At the HSE06 hybrid DFT level, TiMo2B4 in Immm shows a formation enthalpy of -0.79 eV atom⁻¹.

At the r2SCAN meta-GGA level, rhombohedral ScCoRh2Ga4 in R-3m, No. 166 shows a formation enthalpy of -0.56 eV atom⁻¹.